| Crystal | Symmetry | Functional | Remark | Result |
|---|---|---|---|---|
| monoclinic Pd-Au-Cu-Sn compound PdAu$_{2}$Cu$_{3}$Sn$_{2}$ | No. 6 | PET-OMat-S (machine-learned potential) | - | cell volume 132.6 Å³; number of formula units Z 1; volume per atom 16.57 Å³ |
| rhombohedral lithium tantalum rhodium oxide (Li$_{4}$TaRh$_{3}$O$_{8}$) | No. 166 | PET-OMat-S (machine-learned potential) | - | cell volume (hexagonal axes, 48 atoms) 481.4 Å³ |
| O1-NiO$_{2}$ | No. 164 | r2SCAN+D3(BJ) | - | cell volume 29.26 Å³; number of atoms in the cell 3 |
| tetragonal yttrium manganese iron silicide (YMnFeSi$_{2}$) | No. 119 | DFT (PBEsol) | - | cell volume 148.5 Å³; number of atoms in the cell 10 |
| monoclinic Pb$_{3}$ZnSeTe$_{3}$ | No. 8 | r2SCAN meta-GGA | - | cell volume 533.0 Å³; number of atoms in the cell 16; volume per atom 33.31 Å³ |
| trigonal Ru-Co-Ni compound RuCo$_{3}$Ni$_{2}$ | No. 156 | rMS-RPBEl | - | cell volume 67.75 Å³; number of formula units Z 1; volume per atom 11.29 Å³ |
| Y2Te5 | Cmcm | r2SCAN+rVV10 | - | cell volume 827.4 Å³; number of formula units Z 4; volume per atom 29.55 Å³ |
| orthorhombic Ag-In compound Ag$_{3}$In | No. 59 | r2SCAN meta-GGA | - | cell volume (Z = 2) 146.6 Å³ |
| Bi2Ti3O9 | P21 | r2SCANh | - | cell volume 341.6 Å³; number of atoms in the cell 28; volume per atom 12.20 Å³ |
| TaWN2 | Cmc21 | DFT-LDA | - | cell volume 162.6 Å³; number of atoms in the cell 16 |
| KNi9Ge4 | I4/mcm | r2SCAN meta-GGA | - | cell volume 734.2 Å³; number of formula units Z 4 |
| hexagonal lithium manganese nitride (Li$_{5}$MnN$_{2}$) | No. 191 | r2SCAN meta-GGA | - | cell volume 88.80 Å³; number of formula units Z 1; volume per atom 11.10 Å³ |
| orthorhombic calcium copper oxide (Ca$_{2}$CuO$_{3}$) | No. 71 | DFT (PBE) | - | cell volume (Z = 2) 153.4 Å³ |
| trigonal hafnium zirconium phosphide (HfZr$_{3}$P$_{4}$) | No. 156 | PET-OMAD-S (machine-learned potential) | - | cell volume 143.7 Å³; number of formula units Z 1 |
| tetragonal Hf$_{3}$VCN$_{3}$ | No. 107 | PET-OMat-S (machine-learned potential) | not the ground state | cell volume (16 atoms) 182.1 Å³; volume per atom 11.38 Å³ |
| tetragonal SrCN$_{2}$ | No. 140 | HSE06 hybrid DFT | - | cell volume 224.2 Å³; number of atoms in the cell 16 |
| monoclinic thallium yttrium sulfide (Tl$_{3}$YS$_{3}$) | No. 11 | r2SCAN+rVV10 | - | cell volume 397.3 Å³; number of formula units Z 2 |
| Ba4SiAs4 | P-43n | r2SCAN+rVV10 | - | cell volume 2366 Å³; number of formula units Z 8 |
| trigonal Fe-Mn-Pt compound Fe$_{2}$Mn$_{3}$Pt | No. 164 | PET-OMat-S (machine-learned potential) | - | cell volume (6 atoms) 74.73 Å³ |
| orthorhombic Ag$_{2}$SiO$_{3}$ | No. 19 | DFT (PBEsol) | - | cell volume 316.0 Å³; number of formula units Z 4 |
| orthorhombic nickel hafnium telluride (NiHf$_{8}$Te$_{6}$) | No. 59 | r2SCAN meta-GGA | - | cell volume (Z = 2) 747.3 Å³ |
| trigonal lead zinc telluride (PbZnTe$_{2}$) | No. 156 | r2SCAN+rVV10 | - | cell volume (Z = 1) 143.3 Å³ |
| monoclinic scandium zirconium oxide (Sc$_{2}$ZrO$_{5}$) | No. 14 | r2SCAN meta-GGA | - | cell volume (Z = 4) 432.0 Å³ |
| orthorhombic BeGe$_{2}$P$_{2}$ | No. 52 | r2SCAN+rVV10 | - | cell volume 378.6 Å³; number of atoms in the cell 20 |